1. orthorhombic Fr4BiAsP4 in Fmm2: SCAN (remark: doubtful: it includes the strain energy of another functional's geometry) excess enthalpy over a mechanical mixture of Fmmm Fr2AsP2 and Fmmm Fr2BiP2 2.928 meV/atom